1. alpha-GaN, manganese substituting for gallium next to oxygen substituting for nitrogen: HSE06 hybrid DFT pairing energy for Mn_{Ga}⁺ + O_{N}⁺ ⇌ (Mn_{Ga}-O_{N})²⁺ (> 0 is attractive) -0.22 eV, pairing energy for Mn_{Ga}⁰ + O_{N}⁺ ⇌ (Mn_{Ga}-O_{N})⁺ (> 0 is attractive) 0.37 eV, pairing energy for Mn_{Ga}⁻ + O_{N}⁺ ⇌ (Mn_{Ga}-O_{N})⁰ (> 0 is attractive) 0.91 eV
2. zinc-blende GaP [F-43m], Te on P's site next to a vacancy of Ga: r2SCAN meta-GGA (remark: v_Ga can rearrange into a lower defect) pairing energy for Te_{P}⁺ + V_{Ga}⁰ ⇌ (Te_{P}-V_{Ga})⁺ (> 0 is attractive) 0.97 eV, pairing energy for Te_{P}⁺ + V_{Ga}⁻ ⇌ (Te_{P}-V_{Ga})⁰ (> 0 is attractive) 1.33 eV, pairing energy for Te_{P}⁺ + V_{Ga}²⁻ ⇌ (Te_{P}-V_{Ga})⁻ (> 0 is attractive) 1.59 eV, pairing energy for Te_{P}⁺ + V_{Ga}³⁻ ⇌ (Te_{P}-V_{Ga})²⁻ (> 0 is attractive) 1.86 eV
3. h-BN, antisite boron on the nitrogen sublattice next to antisite boron on the nitrogen sublattice: PBE0 pairing energy for B_{N}⁰ + B_{N}⁰ ⇌ (B_{N}-B_{N})⁰ (> 0 is attractive) 3.15 eV, pairing energy for B_{N}⁻ + B_{N}⁰ ⇌ (B_{N}-B_{N})⁻ (> 0 is attractive) 2.65 eV, pairing energy for B_{N}⁻ + B_{N}⁻ ⇌ (B_{N}-B_{N})²⁻ (> 0 is attractive) 1.06 eV
4. InGaZnO₄ [P2/m], tin substituting for indium next to fluorine in an interstitial position, alloy with ordered site occupancy: HSE06 hybrid DFT (remark: Sn_In–F_i(+2) can rearrange into a lower defect; Sn_In–F_i can rearrange into a lower defect; F_i can rearrange into a lower defect) pairing energy for Fermi energy at the valence band edge (> 0 is attractive) -0.63 eV
5. cubic Y₂O₃, oxygen divacancy: HSE06 hybrid DFT pairing energy for V_{O}²⁺ + V_{O}²⁺ ⇌ (V_{O}-V_{O})⁴⁺ (> 0 is attractive) -0.97 eV, pairing energy for V_{O}⁺ + V_{O}²⁺ ⇌ (V_{O}-V_{O})³⁺ (> 0 is attractive) -0.41 eV, pairing energy for V_{O}⁺ + V_{O}⁺ ⇌ (V_{O}-V_{O})²⁺ (> 0 is attractive) -0.08 eV, pairing energy for V_{O}⁰ + V_{O}⁺ ⇌ (V_{O}-V_{O})⁺ (> 0 is attractive) 0.45 eV, pairing energy for V_{O}⁰ + V_{O}⁰ ⇌ (V_{O}-V_{O})⁰ (> 0 is attractive) 0.05 eV, pairing energy for V_{O}⁻ + V_{O}⁰ ⇌ (V_{O}-V_{O})⁻ (> 0 is attractive) 0.23 eV
6. monoclinic HfO2 [P21/c], C on O's site next to F on O's site: r2SCAN meta-GGA pairing energy for C_{O}³⁺ + F_{O}⁺ ⇌ (C_{O}-F_{O})⁴⁺ (> 0 is attractive) -0.53 eV, pairing energy for C_{O}⁺ + F_{O}⁺ ⇌ (C_{O}-F_{O})²⁺ (> 0 is attractive) 0.05 eV, pairing energy for C_{O}²⁻ + F_{O}⁺ ⇌ (C_{O}-F_{O})⁻ (> 0 is attractive) 0.73 eV
7. rhombohedral perovskite LaAlO₃, nitrogen substituting for oxygen next to an oxygen vacancy: r2SCAN meta-GGA (remark: N_O–v_O(+6) may not be converged) pairing energy for N_{O}⁴⁺ + V_{O}²⁺ ⇌ (N_{O}-V_{O})⁶⁺ (> 0 is attractive) -0.93 eV
8. monoclinic ZrO2 [P21/c], Sc on Zr's site next to Si on Zr's site: PBE0 (remark: the host may rearrange around Sc_Zr–Si_Zr(+2); the host may rearrange around Sc_Zr(+1)) pairing energy for Sc_{Zr}⁺ + Si_{Zr}⁺ ⇌ (Sc_{Zr}-Si_{Zr})²⁺ (> 0 is attractive) 0.32 eV
9. fluorite CaF₂, yttrium substituting for calcium next to the fluorine self-interstitial: HSE06 hybrid DFT pairing energy for Fermi energy at mid-gap (> 0 is attractive) 0.61 eV, pairing energy for neutral defects (> 0 is attractive) 7.52 eV
10. zinc-blende InP [F4̄3m], magnesium substituting for indium next to a phosphorus vacancy: r2SCAN meta-GGA pairing energy for Mg_{In}⁻ + V_{P}³⁺ ⇌ (Mg_{In}-V_{P})²⁺ (> 0 is attractive) 0.98 eV, pairing energy for Mg_{In}⁻ + V_{P}⁺ ⇌ (Mg_{In}-V_{P})⁰ (> 0 is attractive) 0.55 eV
11. alpha-Ge, gallium on a lattice site next to gallium on a lattice site: r2SCAN meta-GGA pairing energy for Ga_{Ge}⁻ + Ga_{Ge}⁻ ⇌ (Ga_{Ge}-Ga_{Ge})²⁻ (> 0 is attractive) -0.51 eV
12. MgO [Fm-3m], F on O's site next to F on O's site: HSE06 hybrid DFT pairing energy for Fermi energy at the valence band edge (> 0 is attractive) -0.45 eV, pairing energy for Fermi energy at mid-gap (> 0 is attractive) -0.45 eV, pairing energy for Fermi energy at the conduction band edge (> 0 is attractive) 0.66 eV, pairing energy for neutral defects (> 0 is attractive) 0.66 eV
13. HfZrO4 [Pc], Sr on Hf's site next to Y on Zr's site, an ordered alloy: PBE0 (remark: the host may rearrange around Sr_Hf–Y_Zr(0); the host may rearrange around Sr_Hf(+1)) pairing energy for Sr_{Hf}⁺ + Y_{Zr}⁻ ⇌ (Sr_{Hf}-Y_{Zr})⁰ (> 0 is attractive) 0.23 eV
14. cubic ZnSe, aluminum substituting for zinc next to indium substituting for zinc: HSE06 hybrid DFT pairing energy for Al_{Zn}⁺ + In_{Zn}⁺ ⇌ (Al_{Zn}-In_{Zn})²⁺ (> 0 is attractive) -0.38 eV, pairing energy for Al_{Zn}⁺ + In_{Zn}⁺ + 2 e⁻ ⇌ (Al_{Zn}-In_{Zn})⁰ (> 0 is attractive) 0.07 eV
15. diamond cubic Si [Fd3̄m], gold on a lattice site next to tellurium on a lattice site: HSE06 hybrid DFT pairing energy for Fermi energy at the valence band edge (> 0 is attractive) 0.69 eV, pairing energy for Fermi energy at mid-gap (> 0 is attractive) 1.54 eV, pairing energy for Fermi energy at the conduction band edge (> 0 is attractive) 1.92 eV, pairing energy for neutral defects (> 0 is attractive) 2.14 eV
16. wurtzite AlN, titanium substituting for aluminum next to yttrium substituting for aluminum: HSE06 hybrid DFT pairing energy for Fermi energy at the valence band edge (> 0 is attractive) 0.01 eV, pairing energy for Fermi energy at mid-gap (> 0 is attractive) 0.12 eV, pairing energy for Fermi energy at the conduction band edge (> 0 is attractive) 0.22 eV, pairing energy for neutral defects (> 0 is attractive) 0.14 eV